r2SCAN meta-GGA predicts that tetragonal intermetallic TiTaFeRu (P4mm, no. 99) (remark: metallic, and in good metals electrons carry most of the heat) has a bulk over shear modulus of 2.17, a longitudinal sound speed of 5.54 km/s, a transverse sound speed of 2.96 km/s, a mean sound speed of 3.31 km/s, a Debye temperature of 404 K and a minimum lattice thermal conductivity of 1.1 W/(m K). r2SCAN meta-GGA gives trigonal intermetallic La2Pd3PtAl2 (P3m1, no. 156) (remark: metallic, and in good metals electrons carry most of the heat) a bulk over shear modulus of 2.83, a longitudinal sound speed of 4.06 km/s, a transverse sound speed of 1.99 km/s, a mean sound speed of 2.24 km/s, a Debye temperature of 242 K and a minimum lattice thermal conductivity of 0.59 W/(m K). r2SCAN meta-GGA predicts that monoclinic copper(II) orthovanadate (Cu3V2O8) (P21/c, no. 14) has a bulk over shear modulus of 1.81, a longitudinal sound speed of 5.45 km/s, a transverse sound speed of 3.07 km/s, a mean sound speed of 3.42 km/s, a Debye temperature of 451 K and a minimum lattice thermal conductivity of 1.3 W/(m K). r2SCAN meta-GGA gives LiAuCl4 (C2/c) a bulk over shear modulus of 1.69, a longitudinal sound speed of 2.19 km/s, a transverse sound speed of 1.26 km/s, a mean sound speed of 1.40 km/s, a Debye temperature of 142 K and a minimum lattice thermal conductivity of 0.30 W/(m K). r2SCAN meta-GGA predicts that orthorhombic KNaNbOF5 (Pna21, no. 33) has a bulk over shear modulus of 1.93, a longitudinal sound speed of 4.03 km/s, a transverse sound speed of 2.23 km/s, a mean sound speed of 2.49 km/s, a Debye temperature of 295 K and a minimum lattice thermal conductivity of 0.75 W/(m K). r2SCAN meta-GGA predicts that Ba3Zn5 (P63/mmc) (remark: metallic, and in good metals electrons carry most of the heat) has a bulk over shear modulus of 2.28, a longitudinal sound speed of 3.01 km/s, a transverse sound speed of 1.58 km/s, a mean sound speed of 1.77 km/s, a Debye temperature of 174 K and a minimum lattice thermal conductivity of 0.38 W/(m K). r2SCAN meta-GGA predicts that Cr2CoNi (Pmmm) (remark: metallic, and in good metals electrons carry most of the heat) has a bulk over shear modulus of 1.43, a longitudinal sound speed of 5.55 km/s, a transverse sound speed of 3.34 km/s, a mean sound speed of 3.69 km/s, a Debye temperature of 483 K and a minimum lattice thermal conductivity of 1.3 W/(m K). r2SCAN meta-GGA predicts that Ru3PtGa4 (Pmmm) (remark: metallic, and in good metals electrons carry most of the heat) has a bulk over shear modulus of 2.24, a longitudinal sound speed of 5.45 km/s, a transverse sound speed of 2.88 km/s, a mean sound speed of 3.22 km/s, a Debye temperature of 401 K and a minimum lattice thermal conductivity of 1.1 W/(m K). r2SCAN meta-GGA gives tetragonal intermetallic V2PdPt9 (P4/mmm, no. 123) (remark: metallic, and in good metals electrons carry most of the heat) a bulk over shear modulus of 2.59, a longitudinal sound speed of 4.57 km/s, a transverse sound speed of 2.31 km/s, a mean sound speed of 2.59 km/s, a Debye temperature of 313 K and a minimum lattice thermal conductivity of 0.84 W/(m K). r2SCAN meta-GGA predicts that tetragonal intermetallic CoIrSn4 (P4/mmm, no. 123) (remark: metallic, and in good metals electrons carry most of the heat) has a bulk over shear modulus of 2.86, a longitudinal sound speed of 4.18 km/s, a transverse sound speed of 2.04 km/s, a mean sound speed of 2.30 km/s, a Debye temperature of 250 K and a minimum lattice thermal conductivity of 0.62 W/(m K). r2SCAN meta-GGA predicts that monoclinic intermetallic Ba3Zn4Ga2 (C2/m, no. 12) (remark: metallic, and in good metals electrons carry most of the heat) has a bulk over shear modulus of 3.36, a longitudinal sound speed of 2.95 km/s, a transverse sound speed of 1.36 km/s, a mean sound speed of 1.53 km/s, a Debye temperature of 151 K and a minimum lattice thermal conductivity of 0.35 W/(m K). r2SCAN meta-GGA gives orthorhombic intermetallic Mg4PdPt5 (Pmmm, no. 47) (remark: metallic, and in good metals electrons carry most of the heat) a bulk over shear modulus of 2.43, a longitudinal sound speed of 4.32 km/s, a transverse sound speed of 2.22 km/s, a mean sound speed of 2.49 km/s, a Debye temperature of 298 K and a minimum lattice thermal conductivity of 0.79 W/(m K). r2SCAN+rVV10 predicts that trigonal potassium cadmium iridium chloride KCdIrCl6 (P312, no. 149) has a bulk over shear modulus of 2.46, a longitudinal sound speed of 3.03 km/s, a transverse sound speed of 1.55 km/s, a mean sound speed of 1.74 km/s, a Debye temperature of 173 K and a minimum lattice thermal conductivity of 0.38 W/(m K). r2SCAN meta-GGA gives hexagonal sodium zinc sulfide Na6ZnS4 (P63mc, no. 186) a bulk over shear modulus of 2.13, a longitudinal sound speed of 4.88 km/s, a transverse sound speed of 2.63 km/s, a mean sound speed of 2.93 km/s, a Debye temperature of 315 K and a minimum lattice thermal conductivity of 0.73 W/(m K). r2SCAN meta-GGA predicts that orthorhombic tungsten iron boride W3FeB4 (Pmm2, no. 25) (remark: metallic, and in good metals electrons carry most of the heat) has a bulk over shear modulus of 1.62, a longitudinal sound speed of 6.57 km/s, a transverse sound speed of 3.82 km/s, a mean sound speed of 4.24 km/s, a Debye temperature of 588 K and a minimum lattice thermal conductivity of 1.7 W/(m K). r2SCAN+rVV10 gives monoclinic C4H5LiO2 (C2/c, no. 15) a bulk over shear modulus of 1.77, a longitudinal sound speed of 4.63 km/s, a transverse sound speed of 2.63 km/s, a mean sound speed of 2.92 km/s, a Debye temperature of 417 K and a minimum lattice thermal conductivity of 1.3 W/(m K). r2SCAN meta-GGA predicts that cubic intermetallic Nb6FeAl (Pm-3, no. 200) (remark: metallic, and in good metals electrons carry most of the heat) has a bulk over shear modulus of 2.10, a longitudinal sound speed of 5.95 km/s, a transverse sound speed of 3.21 km/s, a mean sound speed of 3.59 km/s, a Debye temperature of 415 K and a minimum lattice thermal conductivity of 1.0 W/(m K). r2SCAN meta-GGA predicts that Fr2NaRhF6 (Fm-3m) has a bulk over shear modulus of 2.25, a longitudinal sound speed of 3.16 km/s, a transverse sound speed of 1.67 km/s, a mean sound speed of 1.87 km/s, a Debye temperature of 214 K and a minimum lattice thermal conductivity of 0.54 W/(m K). r2SCAN meta-GGA gives orthorhombic yttrium ruthenium boride YRu2B2 (Fddd, no. 70) (remark: metallic, and in good metals electrons carry most of the heat) a bulk over shear modulus of 3.21, a longitudinal sound speed of 6.10 km/s, a transverse sound speed of 2.86 km/s, a mean sound speed of 3.22 km/s, a Debye temperature of 395 K and a minimum lattice thermal conductivity of 1.1 W/(m K). r2SCAN meta-GGA predicts that monoclinic AgBSe2 (Cc, no. 9) has a bulk over shear modulus of 2.29, a longitudinal sound speed of 2.89 km/s, a transverse sound speed of 1.52 km/s, a mean sound speed of 1.70 km/s, a Debye temperature of 177 K and a minimum lattice thermal conductivity of 0.40 W/(m K). r2SCAN meta-GGA gives rhombohedral intermetallic Ba4Zn2In (R-3m, no. 166) (remark: metallic, and in good metals electrons carry most of the heat) a bulk over shear modulus of 1.60, a longitudinal sound speed of 2.52 km/s, a transverse sound speed of 1.47 km/s, a mean sound speed of 1.63 km/s, a Debye temperature of 141 K and a minimum lattice thermal conductivity of 0.26 W/(m K). r2SCAN+rVV10 gives orthorhombic lanthanum yttrium antimonide La2YSb3 (Immm, no. 71) (remark: metallic, and in good metals electrons carry most of the heat) a bulk over shear modulus of 1.70, a longitudinal sound speed of 4.16 km/s, a transverse sound speed of 2.39 km/s, a mean sound speed of 2.66 km/s, a Debye temperature of 246 K and a minimum lattice thermal conductivity of 0.48 W/(m K). r2SCAN meta-GGA gives LaCu2GaGe (P4/nmm) (remark: metallic, and in good metals electrons carry most of the heat) a bulk over shear modulus of 1.75, a longitudinal sound speed of 4.83 km/s, a transverse sound speed of 2.75 km/s, a mean sound speed of 3.06 km/s, a Debye temperature of 347 K and a minimum lattice thermal conductivity of 0.83 W/(m K). r2SCAN+rVV10 predicts that NaCaHgSb (F-43m) has a bulk over shear modulus of 1.48, a longitudinal sound speed of 3.37 km/s, a transverse sound speed of 2.01 km/s, a mean sound speed of 2.23 km/s, a Debye temperature of 222 K and a minimum lattice thermal conductivity of 0.46 W/(m K). r2SCAN+rVV10 predicts that triclinic NaLiB2N2H10 (P-1, no. 2) has a bulk over shear modulus of 2.46, a longitudinal sound speed of 4.87 km/s, a transverse sound speed of 2.50 km/s, a mean sound speed of 2.80 km/s, a Debye temperature of 413 K and a minimum lattice thermal conductivity of 1.3 W/(m K). r2SCAN meta-GGA gives MgNbIr2 (P4/mmm) (remark: metallic, and in good metals electrons carry most of the heat) a bulk over shear modulus of 2.21, a longitudinal sound speed of 4.58 km/s, a transverse sound speed of 2.43 km/s, a mean sound speed of 2.72 km/s, a Debye temperature of 324 K and a minimum lattice thermal conductivity of 0.84 W/(m K). r2SCAN meta-GGA predicts that orthorhombic neodymium manganese boride NdMnB4 (Pbam, no. 55) (remark: metallic, and in good metals electrons carry most of the heat) has a bulk over shear modulus of 1.01, a longitudinal sound speed of 7.85 km/s, a transverse sound speed of 5.12 km/s, a mean sound speed of 5.61 km/s, a Debye temperature of 764 K and a minimum lattice thermal conductivity of 2.1 W/(m K). r2SCAN+rVV10 predicts that triclinic C26H14F4I2N6 (P-1, no. 2) has a bulk over shear modulus of 2.23, a longitudinal sound speed of 3.06 km/s, a transverse sound speed of 1.62 km/s, a mean sound speed of 1.81 km/s, a Debye temperature of 240 K and a minimum lattice thermal conductivity of 0.70 W/(m K). r2SCAN+rVV10 gives hexagonal ordered Ga0.5Al0.5Te (P-6m2, no. 187) a bulk over shear modulus of 1.57, a longitudinal sound speed of 3.16 km/s, a transverse sound speed of 1.86 km/s, a mean sound speed of 2.06 km/s, a Debye temperature of 195 K and a minimum lattice thermal conductivity of 0.39 W/(m K). r2SCAN meta-GGA gives trigonal intermetallic YMg2Au3 (P-3m1, no. 164) (remark: metallic, and in good metals electrons carry most of the heat) a bulk over shear modulus of 2.96, a longitudinal sound speed of 3.47 km/s, a transverse sound speed of 1.67 km/s, a mean sound speed of 1.88 km/s, a Debye temperature of 207 K and a minimum lattice thermal conductivity of 0.52 W/(m K). r2SCAN+U predicts that cubic manganese oxide Mn7O12 (Im-3, no. 204) (remark: metallic, and in good metals electrons carry most of the heat) has a bulk over shear modulus of 2.30, a longitudinal sound speed of 8.06 km/s, a transverse sound speed of 4.23 km/s, a mean sound speed of 4.73 km/s, a Debye temperature of 653 K and a minimum lattice thermal conductivity of 2.0 W/(m K). r2SCAN meta-GGA gives monoclinic intermetallic Y3CuZn3 (C2/m, no. 12) (remark: metallic, and in good metals electrons carry most of the heat) a bulk over shear modulus of 2.50, a longitudinal sound speed of 4.28 km/s, a transverse sound speed of 2.19 km/s, a mean sound speed of 2.45 km/s, a Debye temperature of 263 K and a minimum lattice thermal conductivity of 0.62 W/(m K).